Calculated properties

formula, space group, theory, result
Li4CdN2, "Immm, No. 71", r2SCAN, cell volume (14 atoms) 198.2 Å³
MoAl5, "P6_322, No. 182", EAM (force field), conventional cell volume 204.4 Å³; number of formula units Z 2